Within DFT (PBEsol), IrCu2Al4 (Cmmm) is found to have a unit cell volume (14 atoms) of 199.7 Å³ and a volume per atom of 14.26 Å³.